First-principles data

Ti2Mn2BeZn (C2/m), double counting: fixed, kelvin: 600 / PBEsol+DMFT at 600 K with a fixed double counting, paramagnetic / paramagnet's gap by DMFT 0.0 eV / mass enhancement by DMFT 1.8 / electronic heat capacity coefficient γ by DMFT, per formula unit 31.3 mJ/(mol K²) / paramagnet's largest lasting local moment along one axis by DMFT 1.1 μB / largest instantaneous local moment along one axis by DMFT 2.39 μB
LiMnNiSi (F-43m), double counting: fixed, kelvin: 600 / PBEsol+DMFT at 600 K with a fixed double counting, paramagnetic / paramagnet's gap by DMFT 0.0 eV / paramagnet's largest lasting local moment along one axis by DMFT 3.4 μB / largest instantaneous local moment along one axis by DMFT 3.56 μB
α-BiFeO3, double counting: following, kelvin: 600 / PBEsol+DMFT at 600 K, paramagnetic / paramagnet's gap by DMFT 3.0 eV / paramagnet's largest lasting local moment along one axis by DMFT 4.7 μB / largest instantaneous local moment along one axis by DMFT 4.72 μB
MgNi8 (I4/mmm), double counting: fixed, kelvin: 600 / PBEsol+DMFT at 600 K with a fixed double counting, paramagnetic / paramagnet's gap by DMFT 0.0 eV / mass enhancement by DMFT 2.0 / electronic heat capacity coefficient γ by DMFT, per formula unit 101.6 mJ/(mol K²) / paramagnet's largest lasting local moment along one axis by DMFT 0.3 μB / largest instantaneous local moment along one axis by DMFT 1.02 μB
Co2Ni (Pnma), double counting: fixed, kelvin: 600 / PBEsol+DMFT at 600 K with a fixed double counting, paramagnetic / paramagnet's gap by DMFT 0.0 eV / mass enhancement by DMFT 2.5 / electronic heat capacity coefficient γ by DMFT, per formula unit 61.9 mJ/(mol K²) / paramagnet's largest lasting local moment along one axis by DMFT 0.9 μB / largest instantaneous local moment along one axis by DMFT 1.66 μB
Ag2CuF4 (Cmce), double counting: following, kelvin: 600 / PBEsol+DMFT at 600 K, paramagnetic / paramagnet's gap by DMFT 1.7 eV / paramagnet's largest lasting local moment along one axis by DMFT 1.0 μB / largest instantaneous local moment along one axis by DMFT 0.98 μB
Ti3TlH3 (Pm-3n), double counting: fixed, kelvin: 600 / PBEsol+DMFT at 600 K with a fixed double counting, paramagnetic / paramagnet's gap by DMFT 0.0 eV / mass enhancement by DMFT 1.5 / electronic heat capacity coefficient γ by DMFT, per formula unit 19.3 mJ/(mol K²) / paramagnet's largest lasting local moment along one axis by DMFT 0.3 μB / largest instantaneous local moment along one axis by DMFT 1.65 μB
Mg6RuO8 (Fm-3m), double counting: following, kelvin: 1200 / PBEsol+DMFT at 1200 K, paramagnetic / paramagnet's gap by DMFT 1.2 eV / paramagnet's largest lasting local moment along one axis by DMFT 1.7 μB / largest instantaneous local moment along one axis by DMFT 2.05 μB
ThCo4B (P6/mmm), u: 6.8, double counting: fixed, kelvin: 600 / PBEsol+DMFT at 600 K with U = 6.8 eV and a fixed double counting, paramagnetic / paramagnet's gap by DMFT 0.0 eV / mass enhancement by DMFT 1.9 / electronic heat capacity coefficient γ by DMFT, per formula unit 58.9 mJ/(mol K²) / paramagnet's largest lasting local moment along one axis by DMFT 0.9 μB / largest instantaneous local moment along one axis by DMFT 1.62 μB